DFT results

r²SCAN+rVV10 predicts that MgHg4Te5 (I-4m2, No. 119) has a conventional cell volume of 689.8 Å³, a number of formula units Z of 2 and a volume per atom of 34.49 Å³. PET-OMat-S (machine-learned potential) predicts that V2CrTi (P4/mmm, No. 123) has a cell volume of 54.61 Å³ and a number of atoms in the cell of 4. DFT-PBE predicts that B2 RuAl (Pm-3m) has a unit cell volume of 27.27 Å³ and a number of atoms in the cell of 2. DFT (r2SCAN) predicts that Pd5CdS (P4/mmm, No. 123) has a unit-cell volume of 109.6 Å³ and a number of atoms in the cell of 7. DFT (r2SCAN) predicts that Pb4Sn4Se5STe2 (Fmm2, No. 42) has a unit-cell volume of 1891 Å³ and a number of atoms in the cell of 64. r²SCAN+rVV10 gives Be3MgSeTe3 (R3m, No. 160) a volume of the unit cell (hexagonal axes, Z = 3) of 563.1 Å³. DFT-PBEsol predicts that ThRh2B2 (I4/mmm, No. 139) has a unit cell volume (Z = 2) of 141.9 Å³. PET-OMat-S (machine-learned potential) gives PbSn2Te3 (Immm, No. 71) a unit cell volume (Z = 2) of 405.4 Å³.